GaInO$_3$ [P2/m, #10] was studied in GGA-PBEsol, where its enthalpy of formation equals -1.54 eV/atom.

Cd$_4$ZnS$_5$ [R3m, #160] was studied in r²SCAN, where its electron polaron coupling constant α equals 0.568, its stabilisation energy of the electron polaron equals 21 meV, its polaron mass for electrons equals 0.18 m₀, its Fröhlich coupling constant α for holes equals 1.25, its binding energy E$_{pol}$ of a hole polaron equals 47 meV and its average LO phonon energy equals 37 meV.